According to PET-MAD scaled to r2SCAN, in a cluster expansion on structures that the potential relaxed and DFT didn't, AgCd2InS4 (Cm) (pair: Ag Cd) has a disordering temperature T_dis (DFT-scaled MLIP-CE) of 530 K, a fractional antisite occupancy at 1000 K from a cluster expansion fitted to a machine-learning interatomic potential and scaled to DFT of 38.8 % and an ordering energy from an MLIP-based cluster expansion, scaled to DFT of 19 meV per atom.